Simulation summary

Calculations on p-type carriers in Sr<sub>2</sub>CaMoO<sub>6</sub> (Pmmn, no. 59) with r2SCAN + SOC yield a thermoelectric power (TEP) at 600 K with doping of 1e+18 per cubic centimetre of 749 μV/K, a thermoelectric power (TEP) at 600 K with doping of 1e+19 per cubic centimetre of 551 μV/K, a thermoelectric power (TEP) at 600 K with doping of 1e+20 per cubic centimetre of 354 μV/K and a thermoelectric power (TEP) at 600 K with doping of 1e+21 per cubic centimetre of 174 μV/K.
With r2SCAN+rVV10 and r2SCAN, we obtain for InTe (R3m, no. 160) a hole–LO-phonon Fröhlich coupling α<sub>h</sub> of 0.361, a h⁺ polaron binding energy of 7.4 meV, a hole effective mass including the polaron correction of 0.21 m_e and an average LO phonon energy of 20 meV.